{"compound": "GaN", "system": "H–Ge defect pair (H_i–Ge_Ga)", "method": "HSE06", "total magnetic moment in charge state +2 [μB]": 0, "total magnetic moment in charge state 0 [μB]": 0}
{"compound": "monoclinic ZrO2", "space_group": "P21/c", "system": "Mg on Zr's site next to interstitial F", "method": "HSE06", "remark": "Mg_Zr–F_i can rearrange into a lower defect", "total magnetic moment in charge state -3 [μB]": 0}
{"compound": "MgO", "system": "Sc–Li defect pair (Sc_Mg–Li_Mg)", "method": "HSE06", "total magnetic moment in charge state +1 [μB]": 1, "total magnetic moment in charge state 0 [μB]": 0}
{"compound": "quartz (SiO2)", "space_group": "P3221", "system": "vacancy–Zr defect pair (V_O–Zr_Si)", "method": "HSE06", "total magnetic moment in charge state 0 [μB]": 0, "total magnetic moment in charge state -1 [μB]": 1}